Calculated properties

1. Rb8Gd2O7 (space group P21/c): r²SCAN unit cell volume 858.2 Å³, number of formula units Z 2
2. BaPt4Y (space group F-43m): PBEsol unit cell volume 463.3 Å³, number of formula units Z 4
3. PtTe5 (space group Cmmm): optPBE-vdW unit cell volume (12 atoms) 376.1 Å³
4. KCu(NO3)2 (space group R-3): r²SCAN unit cell volume (hexagonal axes) 384.9 Å³, number of atoms in the cell 30
5. Al4NP3 (space group Amm2): LDA unit cell volume 275.6 Å³, number of atoms in the cell 16
6. AgPS4Tl2 (space group C222): rev-vdW-DF2 unit cell volume 377.4 Å³, number of atoms in the cell 16, volume per atom 23.59 Å³
7. AsGaInN (space group P3m1): PBEsol unit cell volume 75.41 Å³, number of atoms in the cell 4
8. AuCuTi2 (space group P4mm): PET-OMAD-S (machine-learned potential) unit cell volume (4 atoms) 60.42 Å³
9. BiPdSe (space group P213): r²SCAN unit cell volume 274.3 Å³, number of formula units Z 4
10. BiMgSbSr (space group Pnma): r²SCAN unit cell volume (Z = 4) 503.7 Å³
11. BaGeIn2Si (space group I4mm): PET-OMat-S (machine-learned potential) unit cell volume (Z = 2) 274.9 Å³
12. TiMo2SiC4 (space group P3m1): HSE06 unit cell volume (8 atoms) 95.47 Å³, volume per atom 11.93 Å³
13. AsSc4Se3 (space group Cmmm): PBEsol unit cell volume 317.0 Å³, number of atoms in the cell 16
14. Al2NbPt4Ti (space group P4/mmm): PET-OMat-S (machine-learned potential) unit cell volume (8 atoms) 124.4 Å³
15. BiI2Sr2 (space group P-3m1): rev-vdW-DF2 unit cell volume (5 atoms) 209.8 Å³
16. O8Ti3Zn2 (space group C2/m): r²SCANh unit cell volume 286.8 Å³, number of formula units Z 2